Computed values

crystal & space group & functional & Fermi-level density of states [per eV per atom] \\
\hline
Nb$_{3}$Mn & Fm$\bar{3}$m, #225 & r²SCAN & 0.98 \\
Pd$_{2}$Pt$_{4}$Cu$_{3}$ & P3m1, #156 & r²SCAN & 0.84 \\
Y$_{6}$CuTe$_{2}$ & P$\bar{6}$2m, #189 & r2SCAN+rVV10 & 0.78 \\
Co$_{2}$ZnIn & Pmmm, #47 & r²SCAN & 0.36 \\
NiIr$_{5}$Ga$_{6}$ & P2/m, #10 & r²SCAN & 0.29 \\
PdCu$_{2}$Ga$_{2}$ & C2/m, #12 & r²SCAN & 0.25 \\
IrCu$_{5}$Al$_{6}$ & Immm, #71 & r²SCAN & 0.18 \\
Yb$_{8}$Si$_{11}$ & Imm2, #44 & r²SCAN & 0.78 \\
Mo2Mn3Si & R-3m & r²SCAN & 0.58 \\
Ti$_{2}$V & P2$_{1}$/m, #11 & r²SCAN & 1.13 \\
Sr$_{6}$PtAg$_{5}$ & Cmmm, #65 & r²SCAN & 0.70 \\
Sr$_{2}$Cu$_{4}$GeAs$_{3}$ & P$\bar{4}$m2, #115 & r²SCAN & 0.32 \\
Mg$_{3}$RhAu$_{2}$Ga$_{3}$ & P$\bar{6}$2m, #189 & r²SCAN & 0.33 \\
Ni$_{3}$Pt$_{2}$ & Pm, #6 & r²SCAN & 0.70 \\
Sc$_{2}$Nb & C2/m, #12 & r²SCAN & 0.85 \\
Nb$_{6}$MnIn & Pm$\bar{3}$, #200 & r²SCAN & 0.62 \\